Within r²SCAN+U+rVV10, LaVF7 (space group No. 2) is found to have a density of 4.10 g/cm³ and an energy above competing phases of 8 meV/atom. Within a learned potential, amorphous Ge32Ga9Se59 is found to have a density of 4.511 g/cm³, a number density of 35.694 atoms/nm³ and a mean coordination of 2.907. Measurements on CaSc2O4 (Pnma) find a density of 3.89 g/cm³. calcium scandium oxide (CaSc2O4) (space group No. 62) was studied in r2SCAN, where its density equals 3.92 g/cm³, its energy above competing phases equals -17 meV/atom and its cohesive energy equals 6.76 eV/atom. Within r2SCAN, amorphous W62Ta27Ni11 (remark: a learned potential made the glass; some cells are partly ordered) is found to have a density of 17.2 g/cm³. La2Mn3Cu9As7 (space group P-6) was studied in r2SCAN, where its density equals 6.98 g/cm³, its energy above competing phases equals 93 meV/atom and its cohesive energy equals 3.88 eV/atom. Within r2SCAN, Sc5Al (space group P21/m) is found to have a density of 3.05 g/cm³, an energy above competing phases of 25 meV/atom, a cohesive energy of 4.13 eV/atom and a states at Fermi level of 0.98 per eV per atom. In the lab, NbS3 (distorted ZrSe3 type, P-1) shows a density of 4.143 g/cm³. Within vdW-DF-cx, NbS3 (space group P21/m) is found to have a density of 4.43 g/cm³ and a states at Fermi level of 0.281 per eV per atom. Within HSE06, Mg5HgSTe5 (space group Pmm2) is found to have a density of 4.322 g/cm³, a mean distance to the nearest neighbour of 2.722 Å, a lattice constant a of 4.515 Å, a lattice constant b of 4.515 Å, a lattice constant c of 18.70 Å and a mean distance from the Mg site to its 4 nearest neighbours of 2.732 Å.